Computed values

| Crystal | Symmetry | Theory | Size of the largest magnetic moment inside any vanadium atomic sphere [Bohr magnetons] |
|---|---|---|---|
| VCd2Tl3F9 | #164 | hybrid DFT (HSE06) | 2.28 |